DFT results

Ag$_3$As (space group I4/mmm) by r²SCAN => field gradient Vzz (As) 3.17 ×10²¹ V/m², field gradient's asymmetry (As) 0.00, quadrupole coupling size (As) 23.8 MHz, highest NQR line (As) 11.9 MHz
FeV$_3$Zr$_2$ (space group R$\bar{3}$m) by r²SCAN => field gradient Vzz (Zr) 2.78 ×10²¹ V/m², field gradient's asymmetry (Zr) 0.00, quadrupole coupling size (Zr) 11.8 MHz, highest NQR line (Zr) 3.55 MHz, field gradient Vzz (V) -1.58 ×10²¹ V/m², field gradient's asymmetry (V) 0.51
Rb2KRhF6 (space group I4/m) by r²SCAN => field gradient Vzz (Rb) -2.28 ×10²¹ V/m², field gradient's asymmetry (Rb) 0.00, quadrupole coupling size (Rb) 7.37 MHz, highest NQR line (Rb) 3.69 MHz, field gradient Vzz (K) 0.20 ×10²¹ V/m², field gradient's asymmetry (K) 0.00
Nb2RhAu2 (space group Immm) by r²SCAN => field gradient Vzz (Nb) 1.45 ×10²¹ V/m², quadrupole coupling size (Nb) 11.2 MHz, highest NQR line (Nb) 1.86 MHz, field gradient Vzz (Rh) -3.17 ×10²¹ V/m², field gradient's asymmetry (Rh) 0.89
C8H12N6NiO2S2 (space group P21/c) by r2SCAN+rVV10 => field gradient Vzz (Ni) 2.27 ×10²¹ V/m², field gradient's asymmetry (Ni) 0.13, quadrupole coupling size (Ni) 8.88 MHz, highest NQR line (Ni) 4.45 MHz, field gradient Vzz (O) 16.8 ×10²¹ V/m², field gradient's asymmetry (O) 0.27
CoFr$_2$Se$_2$ (space group Ibam) by r2SCAN+rVV10 => field gradient Vzz (Se) -8.71 ×10²¹ V/m², field gradient's asymmetry (Se) 0.12
Ag$_2$AlInPd$_2$Ti$_2$ (space group P$\bar{4}$m2) by r²SCAN => field gradient Vzz (In) 3.52 ×10²¹ V/m², field gradient's asymmetry (In) 0.02, quadrupole coupling size (In) 65.7 MHz, highest NQR line (In) 10.9 MHz, field gradient Vzz (Al) 0.73 ×10²¹ V/m², field gradient's asymmetry (Al) 0.10
BaGaO$_7$YZn$_3$ (space group P6$_3$mc) by r²SCAN => field gradient Vzz (Zn) -4.60 ×10²¹ V/m², field gradient's asymmetry (Zn) 0.50, quadrupole coupling size (Zn) 13.6 MHz, highest NQR line (Zn) 3.90 MHz, field gradient Vzz (Ga) 2.10 ×10²¹ V/m², field gradient's asymmetry (Ga) 0.00
GaLa$_5$Zn$_4$ (space group P4/mmm) by r²SCAN => field gradient Vzz (Ga) -3.27 ×10²¹ V/m², field gradient's asymmetry (Ga) 0.00, quadrupole coupling size (Ga) 13.5 MHz, highest NQR line (Ga) 6.75 MHz
CaGdNi$_2$Zn (space group Imm2) by r²SCAN => field gradient Vzz (Zn) 7.68 ×10²¹ V/m², field gradient's asymmetry (Zn) 0.48, quadrupole coupling size (Zn) 22.6 MHz, highest NQR line (Zn) 6.52 MHz
Cr$_3$FrS$_5$ (space group C2/m) by r²SCAN => field gradient Vzz (Fr) -27.7 ×10²¹ V/m², field gradient's asymmetry (Fr) 0.29
Br$_2$IRu (space group Amm2) by r2SCAN+rVV10 => field gradient Vzz (Ru) 14.2 ×10²¹ V/m², field gradient's asymmetry (Ru) 0.13, quadrupole coupling size (Ru) 158 MHz, highest NQR line (Ru) 47.1 MHz, field gradient Vzz (I) -69.1 ×10²¹ V/m², field gradient's asymmetry (I) 0.09